Computed values

crystal	symmetry	method	remark	result
Al5Sb4As	R-3m	TM	-	unit-cell volume (hexagonal axes) 647.5 Å³; number of formula units Z 3
CuAl2-type iron distannide	-	r²SCAN	-	unit-cell volume 230.6 Å³; number of formula units Z 4
Mn2ZnAs2	P-3m1	B3LYP	-	unit-cell volume (Z = 1) 106.2 Å³
InPS2Se2	P1	rev-vdW-DF2	-	unit-cell volume (Z = 1) 157.8 Å³
Hg2CdSeTe2	P3m1	Stillinger-Weber (force field)	-	unit-cell volume (Z = 1) 190.0 Å³; volume per atom 31.66 Å³
TaTi3Si2Ge2	Pmmm	GGA-PBE	-	unit-cell volume (Z = 1) 126.1 Å³
Lu2O3	C2/m	PET-OMat-S (machine-learned potential)	-	unit-cell volume (Z = 4) 260.1 Å³; volume per atom 13.01 Å³
Co2PtAl3	Cmmm	GGA-PBEsol	-	unit-cell volume (12 atoms) 148.1 Å³
SrCd4Sn2	P42/mnm	r²SCAN	-	unit-cell volume (14 atoms) 372.3 Å³
MgBeGe2As4	I-4	B3LYP	-	unit-cell volume 368.3 Å³; number of formula units Z 2
NaInS2	R-3m	HSE06+D3	-	unit-cell volume (hexagonal axes) 237.7 Å³; number of atoms in the cell 12; volume per atom 19.81 Å³
Ta2NbVS8	Pmm2	rVV10	-	unit-cell volume 236.6 Å³; number of formula units Z 1; volume per atom 19.72 Å³
Fe3Rh2PdNi6	Pmm2	HSE12s	doubtful: the cell isn't fully relaxed	unit-cell volume (Z = 1) 157.0 Å³; volume per atom 13.08 Å³
InGa3S4	P3m1	PET-MAD-S 1.6+D3(BJ) (machine-learned potential)	-	unit-cell volume 179.9 Å³; number of formula units Z 1
Sr2PbGeO6	Fm-3m	GGA-PBEsol	-	unit-cell volume (Z = 4) 515.0 Å³; volume per atom 12.87 Å³
Mn3Ga	P63/mmc	GGA-PBEsol	-	unit-cell volume 90.80 Å³; number of formula units Z 2